First-principles data

compound, symmetry, theory, remark, result
scandium oxide ScO2, C2/m, r2SCAN meta-GGA, -, incompressibility 191 GPa
ordered Sb2Se1.5S1.5, P21/m, r²SCAN + spin-orbit coupling, "The undoped crystal's own electrons and holes change the coefficient by 10 μV/K or more up to 10¹⁸ per cm³ at 900 K, and the second set's often at heavier doping and lower temperature too. Those values hang on the gap, and on giving electrons and holes the same relaxation time. r2SCAN usually makes a gap too narrow. HSE06 gives these bands a gap of 1.47 eV", undoped conductivity σ divided by scattering time τ at 600 K 0.00014 ×10¹⁸ per Ω m s; undoped conductivity σ divided by scattering time τ at 900 K 0.0097 ×10¹⁸ per Ω m s
potassium scandium copper phosphide KScCu2P2, P-3m1, HSE06 hybrid DFT, -, calculated energy gap 0.00 eV
Ba-Pd-Au compound BaPd2Au, R-3m, r2SCAN meta-GGA, -, worst-axis ρ0λ 62.8 ×10⁻¹⁶ Ω m²